- Sc<sub>4</sub>Se<sub>3</sub>S [Cmmm]: r2SCAN+rVV10 unit cell volume 312.6 Å³, number of formula units Z 2
- Fe4Co4SiGe3 [Cc]: DFT-PBEsol unit cell volume 538.8 Å³, number of formula units Z 4
- Nb4As3P [C2]: PET-OMAD-S (machine-learned potential) unit cell volume 268.9 Å³, number of formula units Z 2
- W2MoAu2Si5 [Pmmn]: DFT-r2SCAN unit cell volume 1154 Å³, number of atoms in the cell 80
- ThCr2Si2-type BaPd2As2 [I4/mmm]: rSCAN unit cell volume 213.5 Å³, number of formula units Z 2
- Sc3RuCoAl4 [P-6]: MACE-MPA-0 (machine-learned potential) unit cell volume 150.6 Å³, number of atoms in the cell 9, volume per atom 16.73 Å³
- AuPd<sub>2</sub>Hf<sub>2</sub> [I4/mmm]: DFT-r2SCAN unit cell volume 179.1 Å³, number of formula units Z 2
- ordered BaGa<sub>2</sub>Te<sub>1.5</sub>Se<sub>2.5</sub> [Pm]: r2SCAN+D4 unit cell volume (14 atoms) 438.2 Å³, volume per atom 31.30 Å³
- CaNaCl<sub>3</sub> [Cmcm]: DFT-PBEsol unit cell volume (Z = 4) 527.4 Å³
- In8N5P3 [P3m1]: DFT-r2SCAN unit cell volume (Z = 1) 303.6 Å³
- ScCaGe [I4/mmm]: DFT-r2SCAN unit cell volume (12 atoms) 296.2 Å³, volume per atom 24.68 Å³
- PdCa<sub>2</sub>KSbO<sub>6</sub> [C2/c]: r2SCAN+rVV10 unit cell volume (44 atoms) 618.6 Å³
- Ni<sub>2</sub>Na<sub>4</sub>O<sub>3</sub> [Pmm2]: DFT-r2SCAN unit cell volume 127.7 Å³, number of formula units Z 1
- V<sub>2</sub>Ca<sub>2</sub>S<sub>3</sub>O<sub>3</sub> [Fmm2]: PET-OMat-S (machine-learned potential) (remark: not the ground state; doubtful: it relaxed to a cell whose proportions differ from the given one's by over 8%) unit cell volume (40 atoms) 656.6 Å³
- Ca2Hf3O8 [C2/m]: DFT-PBEsol unit cell volume (26 atoms) 361.7 Å³, volume per atom 13.91 Å³
- Ni4HfZrSi4 [Cmmm]: DFT-PBEsol unit cell volume (20 atoms) 266.5 Å³
- MgYIr4 [F-43m]: SCAN+rVV10 unit cell volume (24 atoms) 393.1 Å³
- Ti2N [P-3m1]: DFT (LDA) unit cell volume (3 atoms) 35.36 Å³, volume per atom 11.79 Å³
- SnHfPb<sub>2</sub>O<sub>6</sub> [Pmm2]: MACE-MPA-0 (machine-learned potential) unit cell volume 144.7 Å³, number of formula units Z 1
- MnLaSbO<sub>6</sub> [P312]: DFT-HSE06 unit cell volume 118.0 Å³, number of atoms in the cell 9, volume per atom 13.11 Å³
- ordered Cd<sub>0.5</sub>Zn<sub>0.5</sub>S [P3m1]: PET-OMat-S (machine-learned potential) unit cell volume (4 atoms) 92.42 Å³
- MnBaCl<sub>6</sub> [C2/c]: r2SCAN+U+rVV10 unit cell volume 843.2 Å³, number of formula units Z 4, volume per atom 26.35 Å³
- neptunium trichloride [P6<sub>3</sub>/m]: DFT-PBEsol unit cell volume 193.9 Å³, number of atoms in the cell 8
- CB<sub>4</sub>Cl<sub>6</sub>O [R3m]: rVV10 unit cell volume (hexagonal axes, 36 atoms) 748.7 Å³, volume per atom 20.80 Å³